compound, symmetry, method, conduction-band effective mass [m_e]
Na₃HF₂, "P-3m1, trigonal", DFT (PBEsol), 0.54